Computed values

- La₂Ni₃IrGe₄ (No. 115): DFT-r2SCAN energy above hull (E_hull) 15 meV per atom, cohesive energy per atom 5.19 eV per atom, DOS at EF 0.49 per eV per atom, unrenormalised electronic heat capacity coefficient 11.5 mJ/(mol K²), calculated density 8.93 g/cm3, heat of formation with spin-orbit effects included -0.746 eV per atom
- NdCoSi₃ (No. 107): DFT-r2SCAN heat capacity Cv at 50 K 20.5 J/(mol K), heat capacity Cv at 100 K 57.0 J/(mol K), heat capacity Cv at 200 K 97.0 J/(mol K), heat capacity Cv at 298 K 110.5 J/(mol K), heat capacity Cv at 600 K 121.0 J/(mol K), heat capacity Cv at 1000 K 123.5 J/(mol K)
- CaFeB (P4/nmm): r2SCAN+rVV10 energy above hull (E_hull) 90 meV per atom, cohesive energy per atom 4.62 eV per atom, DOS at EF 0.56 per eV per atom, unrenormalised electronic heat capacity coefficient 3.96 mJ/(mol K²), calculated density 3.36 g/cm3
- ordered SrIn₀.₇₅Al₀.₂₅ (No. 25): DFT-r2SCAN energy above hull (E_hull) 29 meV per atom, cohesive energy per atom 2.71 eV per atom, DOS at EF 0.52 per eV per atom, unrenormalised electronic heat capacity coefficient 2.44 mJ/(mol K²), calculated density 4.30 g/cm3
- scandium monoselenide (ScSe) (No. 194): DFT-PBEsol entropy at 298.15 K 63.82 J/(mol K)
- Sc₃ZnO (No. 176): DFT-r2SCAN energy above hull (E_hull) 62 meV per atom, cohesive energy per atom 4.73 eV per atom, DOS at EF 0.29 per eV per atom, unrenormalised electronic heat capacity coefficient 3.40 mJ/(mol K²), calculated density 4.30 g/cm3
- MgPdGa₄ (No. 63): DFT-r2SCAN energy above hull (E_hull) 37 meV per atom, cohesive energy per atom 3.14 eV per atom, DOS at EF 0.29 per eV per atom, unrenormalised electronic heat capacity coefficient 4.08 mJ/(mol K²), calculated density 6.50 g/cm3
- GaHfSbO₆ (No. 150): PET-MAD, harmonic, at constant volume, on a structure that the potential relaxed and DFT didn't harmonic phonon heat capacity at 298 K calculated with a machine-learned potential 166.5 J/(mol K)
- Ge2SbSe3 (P21/m): r2SCAN+rVV10 vibrational entropy at 50 K 43.8 J/(mol K), vibrational entropy at 100 K 105.6 J/(mol K), vibrational entropy at 200 K 192.6 J/(mol K), vibrational entropy at 298 K 249.0 J/(mol K), vibrational entropy at 600 K 351.6 J/(mol K), vibrational entropy at 1000 K 427.8 J/(mol K)
- defect chalcopyrite zinc indium selenide (ZnIn2Se4): r2SCAN+rVV10 vibrational entropy at 50 K 43.4 J/(mol K), vibrational entropy at 100 K 109.2 J/(mol K), vibrational entropy at 200 K 207.9 J/(mol K), vibrational entropy at 298 K 273.0 J/(mol K), vibrational entropy at 600 K 392.0 J/(mol K), vibrational entropy at 1000 K 480.9 J/(mol K)
- Cs₄Pt (No. 11): a learned potential, harmonic, on a structure that the potential relaxed and DFT didn't first phononic band gap edge ratio from a machine-learned interatomic potential (upper/lower, 1 when there is no gap) 1.28, vibrational zero-point energy calculated with a machine learning force field 8.4 meV per atom, MLIP vibrational entropy S_vib at 298 K 341.5 J/(mol K)
- Cu3Al (P63/mmc): DFT-r2SCAN lowest zone-centre optic mode frequency (negative when imaginary) 124.5 1/cm, average linear thermal expansion coefficient at 300 K 13.91 10⁻⁶/K, α⊥c(300 K) 13.94 10⁻⁶/K, αc at 300 K 13.83 10⁻⁶/K, macroscopic Grüneisen parameter at 300 K 1.971, Cp at 300 K 95.52 J/(mol K); vs measured: Cu3Al (phase not stated): heat capacity = 96.4 J/(mol K) (298 K)
- HfTiAs (No. 139): PBEsol+DMFT coefficient of the T-linear term in the electronic heat capacity 3.873 mJ/(mol K²)
- Sr₂Ca₃Rh₂ (No. 12): DFT-r2SCAN energy above hull (E_hull) 43 meV per atom, cohesive energy per atom 3.20 eV per atom, DOS at EF 0.53 per eV per atom, unrenormalised electronic heat capacity coefficient 8.68 mJ/(mol K²), calculated density 3.91 g/cm3
- BaSrZn2Si2 (P-3m1): DFT-r2SCAN energy above hull (E_hull) 0.0 meV per atom, cohesive energy per atom 3.18 eV per atom, DOS at EF 0.21 per eV per atom, unrenormalised electronic heat capacity coefficient 3.00 mJ/(mol K²), calculated density 4.50 g/cm3
- WMn₂Pt (No. 123): PBEsol+DMFT coefficient of the T-linear term in the electronic heat capacity 27.160 mJ/(mol K²)
- YRuO3 (Pnma): PBEsol+DMFT coefficient of the T-linear term in the electronic heat capacity 57.50 mJ/(mol K²)
- VZr3Se5Te3 (P3m1): PBEsol+DMFT coefficient of the T-linear term in the electronic heat capacity 58.55 mJ/(mol K²)
- amorphous Co59Y25B16: DFT-r2SCAN (remark: a learned potential made the glass) lattice vibrational entropy at 300 K 3.64 k_B per atom, zero-point vibrational energy 40.3 meV per atom
- ScCdIn2 (P4/mmm): r2SCAN, harmonic, at constant volume molar heat capacity at constant volume at 298 K (harmonic, r²SCAN) 96.8 J/(mol K)
- LaCo₄Cu (No. 187): DFT-r2SCAN energy above hull (E_hull) 121 meV per atom, cohesive energy per atom 4.40 eV per atom, DOS at EF 0.73 per eV per atom, unrenormalised electronic heat capacity coefficient 10.32 mJ/(mol K²), calculated density 8.30 g/cm3
- Pd₃Au₂Bi (No. 164): DFT-r2SCAN energy above hull (E_hull) 20 meV per atom, cohesive energy per atom 3.74 eV per atom, DOS at EF 0.40 per eV per atom, unrenormalised electronic heat capacity coefficient 5.70 mJ/(mol K²), calculated density 14.58 g/cm3, heat of formation with spin-orbit effects included -0.127 eV per atom
- GaSCl (No. 31): r2SCAN+rVV10 heat capacity Cv at 50 K 21.9 J/(mol K), heat capacity Cv at 100 K 40.2 J/(mol K), heat capacity Cv at 200 K 59.7 J/(mol K), heat capacity Cv at 298 K 66.9 J/(mol K), heat capacity Cv at 600 K 72.6 J/(mol K), heat capacity Cv at 1000 K 74.1 J/(mol K)
- Ho₃Ir (No. 62): DFT-r2SCAN (remark: 4f levels left out) energy above hull (E_hull) 0.0 meV per atom, DOS at EF 0.85 per eV per atom, unrenormalised electronic heat capacity coefficient 8.04 mJ/(mol K²), calculated density 10.96 g/cm3, heat of formation with spin-orbit effects included -0.681 eV per atom
- lithium tetraborate (Li₂B₄O₇) (No. 110): DFT-r2SCAN heat capacity Cv at 50 K 14 J/(mol K), heat capacity Cv at 100 K 49 J/(mol K), heat capacity Cv at 200 K 118 J/(mol K), heat capacity Cv at 298 K 172 J/(mol K), heat capacity Cv at 600 K 259 J/(mol K), heat capacity Cv at 1000 K 296 J/(mol K); vs measured: heat capacity = 183.05 J/(mol K) (single crystal, 298.15 K, drop calorimetry)
- V₅S₄ (No. 87), (100) biaxial strain, ε = -1.2%: PBEsol+DMFT coefficient of the T-linear term in the electronic heat capacity 17.847 mJ/(mol K²)
- NiPtAl₄ (No. 123): PBEsol+DMFT coefficient of the T-linear term in the electronic heat capacity 6.384 mJ/(mol K²)
- Nb₂W₃Mo₄ (No. 164): DFT-r2SCAN energy above hull (E_hull) 0.0 meV per atom, cohesive energy per atom 6.68 eV per atom, DOS at EF 0.43 per eV per atom, unrenormalised electronic heat capacity coefficient 9.18 mJ/(mol K²), calculated density 12.8 g/cm3, heat of formation with spin-orbit effects included -0.089 eV per atom
- BaPdP2 (Amm2): r2SCAN+rVV10 energy above hull (E_hull) 113 meV per atom, cohesive energy per atom 4.32 eV per atom, DOS at EF 0.50 per eV per atom, unrenormalised electronic heat capacity coefficient 4.76 mJ/(mol K²), calculated density 5.18 g/cm3
- RuPtAl₂ (No. 123): PBEsol+DMFT coefficient of the T-linear term in the electronic heat capacity 1.520 mJ/(mol K²)
- ScCuAu4 (P4/mmm): DFT-r2SCAN energy above hull (E_hull) 89 meV per atom, cohesive energy per atom 4.00 eV per atom, DOS at EF 0.34 per eV per atom, unrenormalised electronic heat capacity coefficient 4.80 mJ/(mol K²), calculated density 14.47 g/cm3, heat of formation with spin-orbit effects included -0.408 eV per atom
- LiSmEuS₃ (No. 12): DFT-r2SCAN energy above hull (E_hull) 0.0 meV per atom, DOS at EF 0.28 per eV per atom, unrenormalised electronic heat capacity coefficient 4.02 mJ/(mol K²), calculated density 4.97 g/cm3, total magnetic moment without the Sm 4f contribution 0.00 μB per formula unit